Simulation summary

compound; space group; functional; result
ordered Hg0.75Cd0.25Se0.25Te0.75; Pmm2, No. 25; r²SCAN; conventional cell volume (8 atoms) 271.3 Å³
Cd3Zn2Se2Te3; Imm2; Stillinger-Weber (force field); "conventional cell volume 581.9 Å³; number of formula units Z 2; volume per atom 29.09 Å³"
KRbP2F8; C2, No. 5; GGA-PBEsol; "conventional cell volume 423.0 Å³; number of formula units Z 2"
BiAsO4; I41/a; HSE; cell volume V (Z = 4) 303.0 Å³
CdI2-type palladium ditelluride; -; r2SCAN+rVV10; unit cell volume (3 atoms) 73.84 Å³
Mo2Nb3ZrN6; P3m1, No. 156; PET-OMAD-S (machine-learned potential); "unit-cell volume (Z = 1) 127.0 Å³; volume per atom 10.58 Å³"
InRh3; Pmmn, No. 59; GGA-PBEsol; unit cell volume (Z = 2) 119.0 Å³
SnGeS2; Pmn21, No. 31; DFT-LDA; "volume of the conventional unit cell 167.8 Å³; number of formula units Z 2"